First-principles data

r²SCAN and HSE06 run on Y4MnOS6 (space group P6_3mc) finished: maximum longitudinal piezoelectric stress coefficient = 0.58 C/m², piezoelectric coefficient d33 maximized over crystal orientation = 8.8 pC/N, maximum shear piezoelectric charge constant = 22.2 pC/N, absolute value of the hydrostatic piezoelectric charge coefficient = 1.2 pC/N, highest longitudinal piezoelectric coefficient g = 45.7 mV m/N, maximum k_t² = 1.5 %
r²SCAN+rVV10 run on palmierite-type barium orthovanadate (0001) covered by rhombohedral antimony (0001) (remark: this method failed a lab check: work of separation) finished: work of separation W_sep = 0.233 J m⁻²
DFT-r2SCAN run on CaSiN2 (space group Cmce) finished: crystal density = 3.18 g/cm³, energy relative to competing phases = 67 meV per atom, cohesive energy per atom = 5.46 eV/atom
DFT-r2SCAN run on Y2Ru2Si (space group C2/c) finished: C11 = 159 GPa, C12 = 95.3 GPa, C13 = 122 GPa, C22 = 157 GPa, C23 = 93.2 GPa, C33 = 161 GPa